hexagonal MnFe6P4 (P-6m2) by DFT-r2SCAN -> energy above the hull (EAH) 58 meV atom⁻¹, cohesive energy of the solid 4.42 eV per atom, D(EF) 0.53 per eV per atom, band-structure Sommerfeld coefficient γ_band 13.6 mJ/(mol K²), volumetric mass density 6.78 g/cm^3
hexagonal TiPtAl (P63/mmc) by DFT-r2SCAN -> energy above the hull (EAH) 9 meV atom⁻¹, cohesive energy of the solid 5.64 eV per atom, D(EF) 0.48 per eV per atom, band-structure Sommerfeld coefficient γ_band 3.36 mJ/(mol K²), volumetric mass density 9.75 g/cm^3, energy of formation including the spin-orbit interaction -0.979 eV per atom
monoclinic TlFeSe2(100) (C2/m), 5.1-Å-thick slab by PBEsol+DMFT -> Sommerfeld coefficient γ 20.564 mJ/(mol K²)
monoclinic La5BiTe5 (C2/m) by r2SCAN+rVV10 -> energy above the hull (EAH) 30 meV atom⁻¹, cohesive energy of the solid 5.03 eV per atom, D(EF) 0.38 per eV per atom, band-structure Sommerfeld coefficient γ_band 9.8 mJ/(mol K²), volumetric mass density 6.29 g/cm^3, energy of formation including the spin-orbit interaction -1.735 eV per atom
orthorhombic NiZn2 (Cmcm) by PBEsol, quasi-harmonic to first order, at constant pressure, with the electrons' part, if any -> PBEsol specific heat at constant pressure at 300 K 73.8 J/(mol K)
rhombohedral LaWN3 (R3c) by harmonic phonons in HSE06 (as a correction to r2SCAN's) -> lattice vibrational entropy at 298 K from HSE06 harmonic phonons 108.5 J/(mol K), heat capacity at 298 K in the harmonic approximation (HSE06) 94.5 J/(mol K), ω_upper/ω_lower of the lowest phonon gap (HSE06, 1 if none) 1.18, highest zone-centre mode wavenumber from HSE06 neglecting LO/TO splitting 1014 cm^-1, HSE06 imaginary soft-mode frequency (most negative value, 0 if none) 0 cm^-1, lowest HSE06 optical phonon frequency at Γ (negative if imaginary) 89 cm^-1
rhombohedral Zr3N4 (R-3m) by DFT-r2SCAN -> lattice vibrational entropy at 50 K 8.4 J/(mol K), lattice vibrational entropy at 100 K 33.6 J/(mol K), lattice vibrational entropy at 200 K 87.5 J/(mol K), lattice vibrational entropy at 298 K 134.4 J/(mol K), lattice vibrational entropy at 600 K 238.0 J/(mol K), lattice vibrational entropy at 1000 K 322.7 J/(mol K)
tetragonal Mg4Pt5Cu (P4/mmm) by DFT-r2SCAN -> energy above the hull (EAH) 20 meV atom⁻¹, cohesive energy of the solid 4.68 eV per atom, D(EF) 0.26 per eV per atom, band-structure Sommerfeld coefficient γ_band 6.1 mJ/(mol K²), volumetric mass density 12.56 g/cm^3, energy of formation including the spin-orbit interaction -0.725 eV per atom
rhombohedral Hf2V3Fe (R-3m) by PBEsol+DMFT -> Sommerfeld coefficient γ 16.224 mJ/(mol K²)
cavoite (CaV3O7) by r2SCAN+U -> Cv(50 K) 25 J/(mol K), Cv(100 K) 78 J/(mol K), Cv(200 K) 156 J/(mol K), Cv(298 K) 200 J/(mol K), Cv(600 K) 249 J/(mol K), Cv(1000 K) 264 J/(mol K)
hexagonal Pd2Ge3 (P63/mmc) by PBEsol+DMFT -> Sommerfeld coefficient γ 3.745 mJ/(mol K²)
monoclinic CaY2ScAs4 (P2/m) by DFT-r2SCAN -> energy above the hull (EAH) 87 meV atom⁻¹, cohesive energy of the solid 4.77 eV per atom, D(EF) 0.35 per eV per atom, band-structure Sommerfeld coefficient γ_band 6.48 mJ/(mol K²), volumetric mass density 4.87 g/cm^3
La3NiRh6Pt2 (R-3m) by DFT-r2SCAN -> energy above the hull (EAH) 44 meV atom⁻¹, cohesive energy of the solid 5.68 eV per atom, D(EF) 0.53 per eV per atom, band-structure Sommerfeld coefficient γ_band 14.9 mJ/(mol K²), volumetric mass density 11.41 g/cm^3, energy of formation including the spin-orbit interaction -0.635 eV per atom
rhombohedral SrCaF2 (R-3m) by DFT-r2SCAN -> Cv(50 K) 24.0 J/(mol K), Cv(100 K) 58.4 J/(mol K), Cv(200 K) 85.2 J/(mol K), Cv(298 K) 92.8 J/(mol K), Cv(600 K) 98.0 J/(mol K), Cv(1000 K) 99.2 J/(mol K)
tetragonal MgInGaS4 (I-4) by DFT-r2SCAN -> lattice vibrational entropy at 50 K 22.4 J/(mol K), lattice vibrational entropy at 100 K 65.1 J/(mol K), lattice vibrational entropy at 200 K 143.5 J/(mol K), lattice vibrational entropy at 298 K 202.3 J/(mol K), lattice vibrational entropy at 600 K 317.1 J/(mol K), lattice vibrational entropy at 1000 K 404.6 J/(mol K)
D022 NbAl3 by DFT-PBEsol -> entropy at 298.15 K 88.84 J/(mol K)
monoclinic Ti2Nb4Ge3C3 (C2/c) by DFT-r2SCAN -> energy above the hull (EAH) 23 meV atom⁻¹, cohesive energy of the solid 6.49 eV per atom, D(EF) 0.49 per eV per atom, band-structure Sommerfeld coefficient γ_band 13.7 mJ/(mol K²), volumetric mass density 7.14 g/cm^3
hexagonal YPtSi (P-6m2) by DFT-r2SCAN -> energy above the hull (EAH) 44 meV atom⁻¹, cohesive energy of the solid 6.07 eV per atom, D(EF) 0.68 per eV per atom, band-structure Sommerfeld coefficient γ_band 4.80 mJ/(mol K²), volumetric mass density 8.66 g/cm^3, energy of formation including the spin-orbit interaction -1.246 eV per atom
tetragonal In4AsS3 (I4/mmm) by DFT-r2SCAN -> energy above the hull (EAH) 122 meV atom⁻¹, cohesive energy of the solid 3.17 eV per atom, D(EF) 0.34 per eV per atom, band-structure Sommerfeld coefficient γ_band 6.48 mJ/(mol K²), volumetric mass density 5.86 g/cm^3
monoclinic Cu2MoO5 (C2/m) by DFT-r2SCAN -> lattice vibrational entropy at 50 K 18.4 J/(mol K), lattice vibrational entropy at 100 K 55.2 J/(mol K), lattice vibrational entropy at 200 K 124.8 J/(mol K), lattice vibrational entropy at 298 K 180.8 J/(mol K), lattice vibrational entropy at 600 K 300.0 J/(mol K), lattice vibrational entropy at 1000 K 396.8 J/(mol K)
Co2Si3, (0001)-oriented slab, roughly 9 Å in thickness, outermost Si sites occupied by Al by PBEsol+DMFT -> Sommerfeld coefficient γ 4.140 mJ/(mol K²)
tetragonal Ti5RhPd4 (P4/mmm) by DFT-r2SCAN -> energy above the hull (EAH) 28 meV atom⁻¹, cohesive energy of the solid 5.12 eV per atom, D(EF) 0.88 per eV per atom, band-structure Sommerfeld coefficient γ_band 20.7 mJ/(mol K²), volumetric mass density 8.32 g/cm^3
LaMnGa4 (Pmma) by DFT-r2SCAN -> energy above the hull (EAH) 116 meV atom⁻¹, cohesive energy of the solid 3.50 eV per atom, D(EF) 0.34 per eV per atom, band-structure Sommerfeld coefficient γ_band 4.80 mJ/(mol K²), volumetric mass density 6.86 g/cm^3
monoclinic Ag2HgSnSe2S2 (C2) by r2SCAN+rVV10 -> Cv(50 K) 90.4 J/(mol K), Cv(100 K) 140.8 J/(mol K), Cv(200 K) 178.4 J/(mol K), Cv(298 K) 189.6 J/(mol K), Cv(600 K) 196.8 J/(mol K), Cv(1000 K) 198.4 J/(mol K)